Calculations on GaGeHSr (space group P3m1, #156) with r2SCAN yield an electron Frohlich coupling of 0.318, an electron polaron binding of 13 meV, an electron polaron mass of 0.28 m_e, a hole Frohlich coupling of 0.315, a hole polaron binding of 13 meV and a hole polaron mass of 0.45 m_e. Calculations on AlF6InMg (space group P312, #149) with r2SCAN yield an electron Frohlich coupling of 7.69, a hole Frohlich coupling of 9.94 and a mean longitudinal polar phonon of 30 meV. Calculations on IrV3O9 (space group C2/c) with r2SCAN+U yield an electron Frohlich coupling of 0.985, an electron polaron binding of 85 meV and a mean longitudinal polar phonon of 85 meV. With r2SCAN, we obtain for AgSScSe (space group R3m, #160) an electron Frohlich coupling of 1.25, an electron polaron binding of 41 meV, an electron polaron mass of 1.0 m_e, a hole Frohlich coupling of 0.935, a hole polaron binding of 31 meV and a hole polaron mass of 0.66 m_e. Calculations on Ba2Hf3O8 (space group C2/m, #12) with r2SCAN yield an electron Frohlich coupling of 2.87, an electron polaron binding of 189 meV, an electron polaron mass of 1.5 m_e and a mean longitudinal polar phonon of 63 meV. Calculations on Ca4Al6CrO16 (space group I-4) with r2SCAN yield an electron Frohlich coupling of 13.6, a hole Frohlich coupling of 15.3 and a mean longitudinal polar phonon of 47 meV. Calculations on MgZn2N2 (space group P-3m1) with r2SCAN yield an electron Frohlich coupling of 0.515, an electron polaron binding of 31 meV, an electron polaron mass of 0.12 m_e, a hole polaron binding of 90 meV and a mean longitudinal polar phonon of 60 meV. With r2SCAN, we obtain for MgSeO4 (space group Pnma) an electron Frohlich coupling of 2.75, an electron polaron binding of 162 meV, an electron polaron mass of 0.96 m_e, a hole Frohlich coupling of 6.22 and a mean longitudinal polar phonon of 57 meV. With r2SCAN, we obtain for hexagonal BMg3N3 an electron Frohlich coupling of 1.26, an electron polaron binding of 83 meV, an electron polaron mass of 0.44 m_e and a mean longitudinal polar phonon of 65 meV. Calculations on AgAlCd2S4 (space group I-42m, #121) with r2SCAN yield an electron Frohlich coupling of 0.634, an electron polaron binding of 23 meV, an electron polaron mass of 0.23 m_e and a mean longitudinal polar phonon of 36 meV. With r2SCAN+rVV10 and r2SCAN, we obtain for Ca3Sb2 (space group Pnma, #62) an electron Frohlich coupling of 1.68, an electron polaron binding of 39 meV, a hole Frohlich coupling of 1.77, a hole polaron binding of 43 meV and a mean longitudinal polar phonon of 23 meV. With r2SCAN, we obtain for Ca3O6Te (space group R-3, #148) an electron Frohlich coupling of 2.14, an electron polaron binding of 155 meV, an electron polaron mass of 0.92 m_e, a hole Frohlich coupling of 5.60 and a mean longitudinal polar phonon of 70 meV.